Within GGA-PBE, the magnesium niobium osmium carbide MgNbOs2C4 (P4mm, no. 99) is found to have a unit cell volume of 95.82 Å³ and a number of atoms in the cell of 8.